Computed values

Nb5Si3 in I4/mcm by r2SCAN => ρ × λ (worst axis) 18.8 ×10⁻¹⁶ Ω m²
ZrCuSn in P6₃/mmc by r2SCAN => ρ × λ (worst axis) 44.3 ×10⁻¹⁶ Ω m²
ScZrS in P4/nmm by r2SCAN => ρ × λ (worst axis) 16.1 ×10⁻¹⁶ Ω m², degree of spin polarization of the current -5 %
YNi₄ in C2/m by r2SCAN => ρ × λ (worst axis) 18.0 ×10⁻¹⁶ Ω m², degree of spin polarization of the current 17 %